First-principles data

crystal; space group; system; method; remark; result
GdCu3Mn4O12 (110); Im-3, no. 204; slab: large; RPBE; -; "adsorption energy of H by RPBE -1.30 eV; adsorption energy of Cl by RPBE -0.26 eV; adsorption energy of H less that of Cl by RPBE -1.04 eV"
Mg2SnN (0001); P6_3/mmc, no. 194; -; RPBE; -; adsorption energy of H by RPBE -0.29 eV
AcNi2B2C (112); I4/mmm, no. 139; -; RPBE; -; adsorption energy of H by RPBE -0.50 eV
TaMnAl; Cmcm; (001) surface, slab: large; RPBE; -; "adsorption energy of H by RPBE -0.61 eV; adsorption energy of S by RPBE -2.47 eV; adsorption energy of H less that of S by RPBE 1.86 eV"
Mn3CoRu2As3 (102); Amm2, no. 38; -; RPBE; -; "adsorption energy of H by RPBE -0.53 eV; adsorption energy of CO by RPBE -1.343 eV; adsorption energy of H less that of CO by RPBE 0.81 eV"
LaNi (010); Cmcm, no. 63; -; RPBE; -; adsorption energy of H by RPBE -0.49 eV
Mn3Ni12Sb (114); P4/mmm, no. 123; slab: large; RPBE; -; "adsorption energy of H by RPBE -0.60 eV; adsorption energy of CO by RPBE -1.62 eV; adsorption energy of H less that of CO by RPBE 1.02 eV"
Ga4Sb3As (102); I-42m, no. 121; -; RPBE; relaxed again to a volume 9% larger than its try's; adsorption energy of H by RPBE 0.74 eV